First-principles data

r2SCAN+U gives PtMnO4 in #65 (remark: has imaginary modes; may be too low, without LO-TO splitting) an ω_max of 748 1/cm.
r2SCAN+rVV10 predicts that In2SiSeS2 in #2 has an ω_max of 558 1/cm, a mean vibrational frequency of 178 1/cm, a Debye temperature from the mean phonon frequency of 342 K, a largest gap in the vibrational density of states (VDOS) of 83 1/cm, a zero-point energy (ZPE) of 33.2 meV atom⁻¹ and a heat capacity per unit mass at constant volume and 298 K of 0.339 kJ/(kg K).
r²SCAN gives HoAsSe in #62 (remark: may be too low, without LO-TO splitting) an ω_max of 229 1/cm.
r2SCAN+U gives Ca3Mn(SO4)2(OH)6·3H2O in #194 an ω_max of 3613 1/cm, an ωLO,max at Γ of 3613 1/cm, a mean vibrational frequency of 866 1/cm, a Debye temperature from the mean phonon frequency of 1661 K, a largest gap in the vibrational density of states (VDOS) of 1814 1/cm and a zero-point energy (ZPE) of 161.0 meV atom⁻¹.